{"formula": "Sr3Cu2Mg2P4", "sg": "P-3m1", "xc": "HSE06", "cell volume V (11 atoms) [Å³]": 240.5, "volume per atom [Å³]": 21.86}
{"formula": "PtPdSi", "sg": "P3m1, No. 156", "xc": "MACE-MPA-0 (machine-learned potential)", "unit cell volume (6 atoms) [Å³]": 92.47}
{"formula": "AuAg4Sn", "sg": "C2/m, No. 12", "xc": "HSE06", "cell volume V (Z = 2) [Å³]": 222.6}
{"formula": "NaAgTe", "sg": "P4/nmm", "xc": "PBE", "cell volume (Z = 2) [Å³]": 157.4}